DFT-r2SCAN predicts that Rh5Ir (#65) has a Rh–Ir nearest-neighbor distance of 2.68 Å and a smallest rhodium–rhodium separation d_min of 2.68 Å.
DFT-r2SCAN gives cubic LaMn7O12 a Mn–O nearest-neighbor distance of 1.94 Å and a La–O nearest-neighbor distance of 2.65 Å.
DFT-r2SCAN predicts that CoNi2AuAl4 (#166) has a Ni–Al nearest-neighbor distance of 2.41 Å, a Co–Al nearest-neighbor distance of 2.43 Å and an Au–Al nearest-neighbor distance of 2.60 Å.
DFT-r2SCAN predicts that Na2LaHgF8 (#2) has a Hg–F nearest-neighbor distance of 2.08 Å, a Na–F nearest-neighbor distance of 2.32 Å and a La–F nearest-neighbor distance of 2.35 Å.
r²SCAN+U gives strontium molybdenum trioxide (SrMoO3) (#2) a Mo–O nearest-neighbor distance of 1.99 Å and a Sr–O nearest-neighbor distance of 2.53 Å.
DFT-r2SCAN gives ScZr3Mo8 (#160) a smallest molybdenum–molybdenum separation d_min of 2.68 Å, a Sc–Mo nearest-neighbor distance of 3.14 Å and a Zr–Mo nearest-neighbor distance of 3.14 Å.
DFT-r2SCAN predicts that MgPt2Zn2 (P4/mbm) has a Pt–Zn nearest-neighbor distance of 2.53 Å and a smallest magnesium–magnesium separation d_min of 2.86 Å.
DFT-r2SCAN gives V4Sn2CN (#164) a V–N nearest-neighbor distance of 2.04 Å, a V–C nearest-neighbor distance of 2.06 Å and a V–Sn nearest-neighbor distance of 2.88 Å.
DFT-r2SCAN gives Sc4Ru5Ga (#123) a Ru–Ga nearest-neighbor distance of 2.63 Å and a Sc–Ru nearest-neighbor distance of 2.76 Å.
DFT-r2SCAN gives CsLu2F8 (#65) a smallest fluorine–fluorine separation d_min of 1.93 Å, a Lu–F nearest-neighbor distance of 2.17 Å and a Cs–F nearest-neighbor distance of 3.03 Å.
r²SCAN+U predicts that Na2AlVF7 (#74) has an Al–F nearest-neighbor distance of 1.79 Å, a V–F nearest-neighbor distance of 2.05 Å and a Na–F nearest-neighbor distance of 2.22 Å.
DFT-r2SCAN predicts that Cs5PtAu2 (#55) has a Cs–Pt nearest-neighbor distance of 3.31 Å and a Cs–Au nearest-neighbor distance of 3.69 Å.
r²SCAN+rVV10 gives Rb3Y3SnS8 (#166) a Sn–S nearest-neighbor distance of 2.61 Å, an Y–S nearest-neighbor distance of 2.73 Å and a Rb–S nearest-neighbor distance of 3.30 Å.
DFT-r2SCAN predicts that Na4CeO4 (C2/m) has a Ce–O nearest-neighbor distance of 2.20 Å and a Na–O nearest-neighbor distance of 2.30 Å.
DFT-r2SCAN predicts that Ca2Pd3CuSn4 (P-4m2) has a Cu–Sn nearest-neighbor distance of 2.62 Å, a Pd–Sn nearest-neighbor distance of 2.62 Å and a Ca–Sn nearest-neighbor distance of 3.43 Å.
DFT-r2SCAN predicts that Cs3AcV2O8 (P-3m1) has a V–O nearest-neighbor distance of 1.65 Å, an Ac–O nearest-neighbor distance of 2.49 Å and a Cs–O nearest-neighbor distance of 2.89 Å.